Formula; Space group; Functional; Result
orthorhombic yttrium aluminum germanide (Y2Al2Ge); Cmcm, #63; r²SCAN; "energy above hull 24 meV/atom; cohesive energy 4.58 eV/atom; states at Fermi level 0.49 per eV per atom; unenhanced Sommerfeld coefficient 5.80 mJ/(mol K²); density 4.51 g/cm³"
tetragonal intermetallic IrBi4; I4_1/a, #88; r²SCAN+rVV10; "energy above hull 124 meV/atom; cohesive energy 3.47 eV/atom; states at Fermi level 0.37 per eV per atom; unenhanced Sommerfeld coefficient 4.40 mJ/(mol K²); density 12.15 g/cm³; formation energy with spin-orbit coupling 0.142 eV/atom"